[r2SCAN] palladium indium arsenide Pd₈In₂As in P4/mmm, no. 123: magnetic moment = 0.00 μB per formula unit
[r2SCAN] SrCuSF in P4/nmm, no. 129: magnetic moment per formula unit = 0.00 μB
[HSE06] ErZnAsO in P4/nmm, no. 129 (remark: 4f moments left out): total magnetic moment per formula unit = 0.00 μ_B
[PBEsol] CoPtPdNi in Pmmm (remark: another spin order may be lower): total spin moment = 3.42 μB per formula unit
[r2SCAN+D4] HTeO₂F in P2₁2₁2₁, no. 19: total magnetic moment per formula unit = 0.00 μ_B
[LDA+U] Eu₂Mg₂SiGe in Pmc2₁, no. 26 (remark: another spin order may be lower): net magnetic moment = 14.04 μB per formula unit
[r2SCAN] Li-Sr-Ir compound Li₆SrIr in R3̄m, no. 166: magnetic moment = 0.00 μB/formula unit
[HSE06] RbGaTe2 in I4/mcm: net moment per formula unit = 0.00 μB